First-principles data

InGa4Al (C2/m) / r2SCAN / PDOS(E_F) of indium 5s orbitals per eV per atom of In 0.12 / PDOS(E_F) of indium 5p orbitals per eV per atom of In 0.20 / PDOS(E_F) of gallium 4s orbitals per eV per atom of Ga 0.083 / PDOS(E_F) of gallium 4p orbitals per eV per atom of Ga 0.22 / PDOS(E_F) of aluminum 3p orbitals per eV per atom of Al 0.20
C26H22N4O2 (P-1) / r²SCAN+rVV10 / ratio of bulk modulus to shear modulus 2.68 / v_l 3.81 km/s / transverse speed of sound 1.90 km/s / average elastic wave velocity v_m 2.13 km/s / θ_Debye 303 K / minimum lattice thermal conductivity κ_min 0.97 W/(m·K)
TaAs2BiO10 (Fmm2), at 8 GPa / LDA / mean atomic volume 11.2 Å^3/atom
Sr3Mg2In4 (C2/m) / r2SCAN / λ_dip (reflectance) 420 nm / minimum reflectance of the dip 50 %
chromium vanadate (CrVO4) (P21) / r²SCAN+U / saturation magnetization 0.59 T
YPd3Si (P4mm) / r2SCAN (remark: metallic, and in good metals electrons carry most of the heat) / ratio of bulk modulus to shear modulus 2.82 / v_l 4.96 km/s / transverse speed of sound 2.43 km/s / average elastic wave velocity v_m 2.73 km/s / θ_Debye 313 K / minimum lattice thermal conductivity κ_min 0.81 W/(m·K)
B5AsN4 (P1) / r²SCAN+rVV10 / computed energy gap 0.52 eV
zirconium sesquioxide (Zr2O3) (P-3m1) / r2SCAN / net magnetic moment μ 0.00 Bohr magnetons per atom